Compound	Symmetry	Method	Remark	Result
cubic AlGa3N4	P-43m, no. 215	PET-OMat-S (machine-learned potential)	-	unit cell volume (8 atoms) 91.75 Å³
orthorhombic CeMnSe3	Pnma, no. 62	DFT (r2SCAN)	-	unit cell volume (Z = 4) 472.6 Å³
hexagonal Rb2Mg2Br3I3	P-6m2, no. 187	PET-OMat-S (machine-learned potential)	-	unit cell volume 386.6 Å³; number of atoms in the cell 10
orthorhombic Cs5KS6	Amm2, no. 38	DFT (PBEsol)	-	unit cell volume (Z = 2) 883.7 Å³
ZnVO3	P-1	DFT (r2SCAN)	-	unit cell volume (20 atoms) 211.4 Å³
Lu3GaO6	R-3	DFT (r2SCAN)	-	unit cell volume (hexagonal axes, 60 atoms) 765.6 Å³
TaMo2N	C2/m	vdW-DF3-opt1	-	unit cell volume (8 atoms) 107.0 Å³; volume per atom 13.38 Å³
In2AlSbAs2	I-4m2	DFT (PBE)	-	unit cell volume (12 atoms) 352.3 Å³; volume per atom 29.36 Å³
tetragonal MgCo2AsP	I4mm, no. 107	DFT (PBEsol)	-	unit cell volume (10 atoms) 135.3 Å³; volume per atom 13.53 Å³
WC-type ZrSe	P-6m2	DFT (PBEsol)	-	unit cell volume 38.83 Å³; number of atoms in the cell 2
orthorhombic Mg3ZnO4	Pmmm, no. 47	DFT (PBEsol)	-	unit cell volume 75.51 Å³; number of atoms in the cell 8
trigonal AlBN2	P3m1, no. 156	PET-OMAD-S (machine-learned potential)	-	unit cell volume 32.87 Å³; number of atoms in the cell 4
triclinic AlSH	P1, no. 1	optB88-vdW	doubtful: the cell isn't fully relaxed	unit cell volume (6 atoms) 113.9 Å³
orthorhombic Rb2AgSb	Cmcm, no. 63	r2SCAN+rVV10	-	unit cell volume 589.6 Å³; number of formula units Z 4
monoclinic NiWO4	P2_1/c, no. 14	DFT (PBEsol)	-	unit cell volume 127.2 Å³; number of atoms in the cell 12
orthorhombic Mn2Fe3F13	Cmmm, no. 65	r2SCAN+U	-	unit cell volume (72 atoms) 965.5 Å³
orthorhombic Hf3WCN3	Amm2, no. 38	r2SCAN+D3(BJ)-ATM	-	unit cell volume 181.7 Å³; number of formula units Z 2
tetragonal Zr2RuGe2	P4/mbm, no. 127	hybrid DFT (HSE06)	-	unit cell volume (Z = 2) 172.9 Å³; volume per atom 17.29 Å³
MgCdTeSe	I212121	PET-OMat-S (machine-learned potential)	-	unit cell volume 507.7 Å³; number of atoms in the cell 16; volume per atom 31.73 Å³
hexagonal Pt2Ge	P6_3/mmc, no. 194	PET-OMat-S (machine-learned potential)	-	unit cell volume (6 atoms) 96.05 Å³; volume per atom 16.01 Å³
Ge2BiSbSe5	Cm	DFT-LDA	-	unit cell volume 455.3 Å³; number of atoms in the cell 18; volume per atom 25.29 Å³
monoclinic Ca3Bi3As2PSe3	Cm, no. 8	DFT (PBEsol)	-	unit cell volume 623.1 Å³; number of atoms in the cell 24
tetragonal NbV5Si2	P-4m2, no. 115	DFT (r2SCAN)	-	unit cell volume (Z = 1) 107.6 Å³; volume per atom 13.45 Å³
tetragonal Ba3Sn2O7	I4/mmm, no. 139	DFT (r2SCAN)	-	unit cell volume 370.9 Å³; number of formula units Z 2
Ca2AuGa5	Amm2	DFT (r2SCAN)	-	unit cell volume (16 atoms) 332.5 Å³; volume per atom 20.78 Å³
calomel (HgCl)	-	DFT-LDA	-	unit cell volume (8 atoms) 200.5 Å³
orthorhombic SrGa2B2O7	Cmcm, no. 63	DFT (r2SCAN)	-	unit cell volume 559.2 Å³; number of formula units Z 4
rhombohedral Sn2Si2GeC3	R3m, no. 160	PET-OMAD-S (machine-learned potential)	-	unit cell volume (hexagonal axes, Z = 3) 372.6 Å³; volume per atom 15.52 Å³
SiSn	Imm2	DFT (PBE)	-	unit cell volume 234.6 Å³; number of formula units Z 4; volume per atom 29.32 Å³
Hf3TiC2S2	P-3m1	DFT (PBEsol)	-	unit cell volume 222.1 Å³; number of formula units Z 2; volume per atom 13.88 Å³
hexagonal Ti4C2SSe	P-6m2, no. 187	HSE03+SOC	-	unit cell volume 101.6 Å³; number of atoms in the cell 8
orthorhombic NaCuO2	Pnnm, no. 58	DFT (r2SCAN)	-	unit cell volume (8 atoms) 89.76 Å³